With r2SCAN+SOC, we obtain for Nb₄Pt in #87 a volume of the conventional unit cell (10 atoms) of 173.8 Å³ and a volume per atom of 17.38 Å³. Calculations on PbZrF₈ in #7 with r2SCAN+rVV10 yield a volume of the conventional unit cell of 241.0 Å³, a number of formula units Z of 2 and a volume per atom of 12.05 Å³. Calculations on NiWP₂ in #194 with r2SCAN+rVV10 yield a volume of the conventional unit cell (Z = 2) of 106.6 Å³. With SevenNet-l3i5 (machine-learned potential), we obtain for Ba2SrLu4O9 in R32 a volume of the conventional unit cell (hexagonal axes) of 772.7 Å³ and a number of formula units Z of 3. Calculations on Ni2In-type Cu₂In with DFT (r2SCAN) yield a volume of the conventional unit cell (Z = 2) of 89.48 Å³. Calculations on LiPuSnCl₆ in #163 with r2SCAN+rVV10 yield a volume of the conventional unit cell of 479.5 Å³ and a number of formula units Z of 2. Calculations on BiSbTe₃ in #160 with r2SCAN+rVV10 yield a volume of the conventional unit cell (hexagonal axes, Z = 3) of 509.3 Å³. With mBEEF, we obtain for Co₂NiAl in #123 a volume of the conventional unit cell (Z = 1) of 44.75 Å³.